Within r2SCAN, monoclinic ordered Sc2Hf0.5Zr0.5 [C2/c] is found to have an absolute value of eQV_zz/h at the zirconium nucleus of 29.1 MHz and a highest Zr NQR frequency of 8.36 MHz. cubic Ta5CuS [F-43m] was studied in r2SCAN, where its absolute value of eQV_zz/h at the sulfur nucleus equals 3.14 MHz and its highest S NQR frequency equals 1.57 MHz. Within r2SCAN, tetragonal CaRu2SiAs [I4mm] is found to have an absolute value of eQV_zz/h at the arsenic nucleus of 43.2 MHz and a highest As NQR frequency of 21.6 MHz. rhombohedral Zr2ZnN [R-3m] was studied in r2SCAN, where its absolute value of eQV_zz/h at the zinc nucleus equals 31.0 MHz, its highest Zn NQR frequency equals 9.30 MHz, its main component V_zz of the EFG tensor at N equals -0.56 ×10²¹ V/m², its η of the EFG at N equals 0.00, its absolute value of eQV_zz/h at the nitrogen nucleus equals 0.278 MHz and its highest N NQR frequency equals 0.209 MHz. tetragonal Zr4AuAs [P4/mcc] was studied in r2SCAN, where its absolute value of eQV_zz/h at the arsenic nucleus equals 132 MHz and its highest As NQR frequency equals 66.1 MHz. Cs2Ti2O5 [C2/m] was studied in r2SCAN, where its absolute value of eQV_zz/h at the titanium nucleus equals 10.7 MHz and its highest Ti NQR frequency equals 2.24 MHz. Within r2SCAN, rhombohedral LiSr3RuO6 [R-3c] is found to have an absolute value of eQV_zz/h at the strontium nucleus of 35.1 MHz, a highest Sr NQR frequency of 5.45 MHz, a main component V_zz of the EFG tensor at Ru of -0.95 ×10²¹ V/m², a η of the EFG at Ru of 0.00, an absolute value of eQV_zz/h at the ruthenium nucleus of 10.5 MHz and a highest Ru NQR frequency of 3.16 MHz. Within r2SCAN, orthorhombic Zr2Rh5In [Pbam] is found to have an absolute value of eQV_zz/h at the indium nucleus of 56.9 MHz and a highest In NQR frequency of 9.31 MHz. monoclinic TlSnAsTe3 [P2_1/m] was studied in r²SCAN+rVV10, where its absolute value of eQV_zz/h at the arsenic nucleus equals 107 MHz and its highest As NQR frequency equals 54.0 MHz. Within r2SCAN, orthorhombic KLi2BO3 [Pnma] is found to have an absolute value of eQV_zz/h at the lithium nucleus of 0.223 MHz, a highest Li NQR frequency of 0.127 MHz, a main component V_zz of the EFG tensor at B of 2.63 ×10²¹ V/m², a η of the EFG at B of 0.14, an absolute value of eQV_zz/h at the boron nucleus of 2.58 MHz and a highest B NQR frequency of 1.30 MHz. Ba2BiZnO5 [Cmc21] was studied in r2SCAN, where its absolute value of eQV_zz/h at the zinc nucleus equals 32.5 MHz and its highest Zn NQR frequency equals 9.69 MHz. tetragonal CsCmS4 [P4/nbm] was studied in r²SCAN+rVV10, where its absolute value of eQV_zz/h at the sulfur nucleus equals 43.0 MHz and its highest S NQR frequency equals 21.5 MHz. Within r2SCAN, Pt2NbGe [Pmma] is found to have an absolute value of eQV_zz/h at the germanium nucleus of 45.3 MHz and a highest Ge NQR frequency of 7.51 MHz. Ca2BiO4 [Fd-3m] was studied in r2SCAN, where its absolute value of eQV_zz/h at the oxygen nucleus equals 6.47 MHz and its highest O NQR frequency equals 1.94 MHz. Within r2SCAN, CaPdGa4 [Cmcm] is found to have an absolute value of eQV_zz/h at the palladium nucleus of 35.9 MHz and a highest Pd NQR frequency of 9.93 MHz. monoclinic Na2CrSb2S6 [C2/m] was studied in r2SCAN, where its absolute value of eQV_zz/h at the chromium nucleus equals 7.76 MHz, its highest Cr NQR frequency equals 3.96 MHz, its main component V_zz of the EFG tensor at Sb equals 5.15 ×10²¹ V/m², its η of the EFG at Sb equals 0.60, its absolute value of eQV_zz/h at the antimony nucleus equals 67.6 MHz and its highest Sb NQR frequency equals 19.1 MHz. Within r2SCAN, orthorhombic Sc8CoAl2 [Immm] is found to have an absolute value of eQV_zz/h at the aluminum nucleus of 2.83 MHz and a highest Al NQR frequency of 0.827 MHz. Within r²SCAN+U+rVV10, rhombohedral NiMn3O8 [R-3m] is found to have an absolute value of eQV_zz/h at the manganese nucleus of 20.0 MHz and a highest Mn NQR frequency of 6.00 MHz. Within r²SCAN+rVV10, monoclinic ordered Sr0.5Ca0.5At2 [P2/m] is found to have an absolute value of eQV_zz/h at the calcium nucleus of 0.215 MHz and a highest Ca NQR frequency of 0.045 MHz. Within r2SCAN, rhombohedral Sr3LuRhO6 [R-3c] is found to have an absolute value of eQV_zz/h at the oxygen nucleus of 4.79 MHz and a highest O NQR frequency of 1.43 MHz. Within r2SCAN, monoclinic NiPt8Cu2 [C2/m] is found to have an absolute value of eQV_zz/h at the copper nucleus of 4.75 MHz and a highest Cu NQR frequency of 2.65 MHz. orthorhombic MgCl2·4H2O [Pbcn] was studied in r²SCAN+rVV10, where its absolute value of eQV_zz/h at the chlorine nucleus equals 4.34 MHz and its highest Cl NQR frequency equals 2.34 MHz. Within r²SCAN+rVV10, orthorhombic K2TiSeS2 [Cmcm] is found to have an absolute value of eQV_zz/h at the sulfur nucleus of 3.20 MHz and a highest S NQR frequency of 1.77 MHz. trigonal CaNi2F6 [P-31m] was studied in r²SCAN+U, where its absolute value of eQV_zz/h at the nickel nucleus equals 0.809 MHz, its highest Ni NQR frequency equals 0.404 MHz, its main component V_zz of the EFG tensor at F equals -6.72 ×10²¹ V/m² and its η of the EFG at F equals 0.15. Within r2SCAN, tetragonal Sc3Mg2Cu [P4/mmm] is found to have an absolute value of eQV_zz/h at the copper nucleus of 2.66 MHz and a highest Cu NQR frequency of 1.33 MHz. Within r²SCAN+rVV10, monoclinic Rb2RuBr4F2 [C2/m] is found to have an absolute value of eQV_zz/h at the ruthenium nucleus of 155 MHz, a highest Ru NQR frequency of 46.5 MHz, a main component V_zz of the EFG tensor at Br of 37.3 ×10²¹ V/m², a η of the EFG at Br of 0.24, an absolute value of eQV_zz/h at the bromine nucleus of 278 MHz and a highest Br NQR frequency of 140 MHz. orthorhombic Hf2MnCo2 [Immm] was studied in r2SCAN, where its absolute value of eQV_zz/h at the manganese nucleus equals 68.1 MHz, its highest Mn NQR frequency equals 20.0 MHz, its main component V_zz of the EFG tensor at Co equals 3.29 ×10²¹ V/m², its η of the EFG at Co equals 0.20, its absolute value of eQV_zz/h at the cobalt nucleus equals 33.4 MHz and its highest Co NQR frequency equals 7.13 MHz. Within r²SCAN+rVV10, KLiCeBr6 [P-31c] is found to have an absolute value of eQV_zz/h at the bromine nucleus of 58.4 MHz and a highest Br NQR frequency of 30.8 MHz. Within r2SCAN, MgPd2In [P4/mmm] is found to have an absolute value of eQV_zz/h at the palladium nucleus of 26.9 MHz, a highest Pd NQR frequency of 7.98 MHz, a main component V_zz of the EFG tensor at In of 3.51 ×10²¹ V/m², a η of the EFG at In of 0.00, an absolute value of eQV_zz/h at the indium nucleus of 65.5 MHz and a highest In NQR frequency of 10.9 MHz. orthorhombic CuCrTiS4 [Pnma] was studied in r2SCAN, where its absolute value of eQV_zz/h at the chromium nucleus equals 8.93 MHz, its highest Cr NQR frequency equals 4.60 MHz, its main component V_zz of the EFG tensor at Ti equals -1.63 ×10²¹ V/m², its η of the EFG at Ti equals 0.99, its absolute value of eQV_zz/h at the titanium nucleus equals 9.72 MHz and its highest Ti NQR frequency equals 1.86 MHz. monoclinic BaTc2O8 [C2/m] was studied in r2SCAN, where its absolute value of eQV_zz/h at the technetium nucleus equals 13.2 MHz and its highest Tc NQR frequency equals 2.14 MHz. Ti2MnGa2 [P4/mbm] was studied in r2SCAN, where its absolute value of eQV_zz/h at the manganese nucleus equals 22.2 MHz, its highest Mn NQR frequency equals 6.66 MHz, its main component V_zz of the EFG tensor at Ga equals 1.70 ×10²¹ V/m², its η of the EFG at Ga equals 0.66, its absolute value of eQV_zz/h at the gallium nucleus equals 7.04 MHz and its highest Ga NQR frequency equals 3.76 MHz.